1. Na3ScZr4Se8 in R3m: a learned potential, on a structure that the potential relaxed and DFT didn't equilibrium volume V_0 from ML force field relaxation only (no DFT relaxation) 21.10 A^3/atom, MLFF formation energy E_form of the MLFF-optimised structure without DFT re-optimisation -1.537 eV/atom, MLIP energy above competing phases (MLIP-relaxed structure, no DFT relaxation) 83 meV/atom
2. Ag₂SbAsS₄ in Imma: r2SCAN mean atomic volume 20.1 A^3/atom
3. Mn₃RhP₂ in Pmc2₁: r2SCAN with spin–orbit coupling orbital moment of Rh for a-axis magnetisation 0.011 μB
4. alpha-bismuth(III) telluride, at 1.5 GPa: rVV10 min. optical phonon freq. at Γ (imag. as negative) 41.53 1/cm, lattice thermal conductivity (κ_xx + κ_yy + κ_zz)/3 at 300 K 2.093 W/m·K, phonon thermal conductivity κ_ph in the plane normal to c at 300 K 2.330 W/m·K, lattice contribution to the c-axis thermal conductivity at 300 K 1.617 W/m·K, κ_l,avg (300 K, no isotope scattering) 2.110 W/m·K; vs experiment: Bi2Te3 (R-3m): thermal conductivity = 1.45 W/(m K) (300 K, n-type); Bi2Te3 (R-3m) at ambient pressure: thermal conductivity = 1.5 W/(m K) (in the basal plane, 300 K, lattice part), thermal conductivity = 0.007 W/(cm K) (along c, 298 K)
5. Sc₃In₃N₂O₂F₂₀ in P1: r2SCAN ion-clamped dielectric constant (r²SCAN) 2.32
6. CsCl-type LuMg: r2SCAN electronic density of states at the Fermi level N(E_F) 1.00 per eV per atom
7. BaLaCdTaO₆ in Cm: r2SCAN enthalpy of formation -3.00 eV/atom
8. Gd₃CCl₃ in I4₁32: r2SCAN gadolinium phonon band centre 114 1/cm, carbon phonon band centre 363 1/cm, chlorine phonon band centre 182 1/cm
9. Ba₂YCu₅S₆ in C2/m: HSE06 with spin–orbit coupling undoped electrical conductivity over relaxation time along the best-conducting direction at 900 K 0.00016 ×10¹⁸ per Ω m s, σ_2/τ (undoped, 900 K) 5.9e-05 ×10¹⁸ per Ω m s, smallest principal value of intrinsic σ/τ at 900 K 2.4e-05 ×10¹⁸ per Ω m s
10. ordered ScSn₀.₅Ge₀.₅ in P2₁/m: r2SCAN mean net atomic charge of Sc from Bader analysis 1.46 e, mean net atomic charge of Sn from Bader analysis -1.31 e, mean net atomic charge of Ge from Bader analysis -1.61 e
11. Ta(110)/Al-terminated γ-LiAlO2-type LiAlO₂(101): r2SCAN+rVV10 (remark: this method failed a lab check: a work of adhesion's change between two substrates) work of separation 2.24 J/m², work of adhesion W_ad (at most 2γ_metal) 2.24 J/m², equilibrium wetting angle θ_eq 102 degrees
12. Cu₂SiSe₃ in Cmc2₁: r2SCAN Kurtz–Perry effective second-harmonic generation coefficient d_KP 33.3 pm/V, maximum second-order NLO coefficient d for co-polarized fundamental and SH waves 64.3 pm/V, nonlinear optical Miller delta δ_M 0.052 pm/V
13. HfV₆Sn₄ in R-3m: r2SCAN electronic density of states at the Fermi level N(E_F) 0.43 per eV per atom
14. CaMnSe₂ in R-3m, temperature: 600 K: r2SCAN κ_L,a 1.2 W/m·K, κ_L along b 1.2 W/m·K, lattice thermal conductivity along the c axis 1.5 W/m·K
15. Hf3FeCo2 in P4/mmm: optB88-vdW (remark: doubtful) magnetic moment 0.14 μB per atom
16. GaGe₂Sb in R3m: r2SCAN mean atomic volume 25.9 A^3/atom
17. VMoS₄ in Pm: HSE06+D3(BJ) mean atomic volume 16.0 A^3/atom
18. SrAuGa₃ in I4mm: SCAN mean atomic volume 20.8 A^3/atom
19. BaZrO₃(100)/InPS₄(100) heterointerface: r2SCAN+rVV10 with HSE06 band edges barrier height for holes going from BaZrO₃ to InPS₄ 2.02 eV, barrier height for electrons going from InPS₄ to BaZrO₃ 3.23 eV
20. Ir(111) on TiSi2(010) (C49 structure): r2SCAN+rVV10 metal–substrate distance 1.84 Å
21. Ni3Ga2 in R-3m: r2SCAN Ni 3d orbital occupancy per atom 8.9, barycentre of the filled part of the Ni 3d band referenced to the Fermi energy -1.87 eV, Ga 4s orbital occupancy per atom 1.1, barycentre of the filled part of the Ga 4s band referenced to the Fermi energy -7.54 eV, Ga 4p orbital occupancy per atom 2.5, barycentre of the filled part of the Ga 4p band referenced to the Fermi energy -4.54 eV
22. SrCu₃Ge₄O₁₂ in Im-3: PBEsol mean atomic volume 9.6 A^3/atom
23. MgZn₃W₄O₁₆ in P2: PET-OMAD-S+D3(BJ) (machine-learned potential) min. optical phonon freq. at Γ (imag. as negative) 89.23 1/cm
24. Al₅P₃Se₃ in Pmm2, p-type conduction: r2SCAN with spin–orbit coupling Seebeck coefficient at 900 K and a carrier concentration of 1e+18 cm⁻³ 655 μV/K, Seebeck coefficient at 900 K and a carrier concentration of 1e+19 cm⁻³ 466 μV/K, Seebeck coefficient at 900 K and a carrier concentration of 1e+20 cm⁻³ 268 μV/K, Seebeck coefficient at 900 K and a carrier concentration of 1e+21 cm⁻³ 76 μV/K
25. Sr₂ZnCoO₄ in P2₁/m: r2SCAN+U magnetic moment 0.00 μB per atom
26. Ti₄V₂O₉ in Cc: r2SCAN+U shifted to the HSE06 gap long-wavelength index of refraction 2.79, ε_∞ 7.78, index of refraction at 589 nm 3.54, long-wavelength birefringence 0.237, optical anisotropy Δn (589 nm) 0.267, E_onset (direct absorption, α = 1/μm) 1.62 eV
27. Al₁₇O₂₁N₃ in P1, C_{O}, 1a site at x = 0.15, y = 0.9, z = 0.17, growth conditions giving the lowest defect formation energy: r2SCAN with HSE06 band edges (remark: further charges may be stable) formation energy E_f of the defect with charge +1 for a Fermi level at the top of the valence band 2.68 eV, formation energy E_f of the defect with charge 0 for a Fermi level at the top of the valence band 4.58 eV, formation energy E_f of the defect with charge -1 for a Fermi level at the top of the valence band 6.61 eV, formation energy E_f of the defect with charge -2 for a Fermi level at the top of the valence band 10.28 eV
28. MgCrCo2P2 in P21/m: r2SCAN mean atomic volume 12.2 A^3/atom
29. 2-manganese tetraphosphide in P-1, Ge_{P}, 2i site at (0.4, 0.3, 0.96), under the growth conditions most favorable for the defect: r2SCAN with HSE06 band edges defect formation enthalpy with the Fermi energy at midgap 0.68 eV
30. HfZrIr in Pnma: r2SCAN reflectivity for light of wavelength 450 nm 43 %, reflectivity for light of wavelength 550 nm 48 %, reflectivity for light of wavelength 633 nm 50 %, reflectivity for light of wavelength 650 nm 50 %
31. Y6MoO12 in R-3, Ti on Mo's site: the study of a defect (r2SCAN, against HSE06's band edges) E_f(defect) at E_F = (E_V + E_C)/2 for the most favorable chemical potentials 1.53 eV, ΔH_f of the defect at E_F = E_VBM + E_g/2 on its energetically preferred site, in its most favorable growth limit 1.53 eV
32. Sc₃RuB₇ in Cmcm: r2SCAN compression modulus 204 GPa